Al1 Mn1 Ru1 Ta1 [F$\bar{4}$3m, cubic] | r²SCAN | magnetic moment per atom: 0.00 μ_B/atom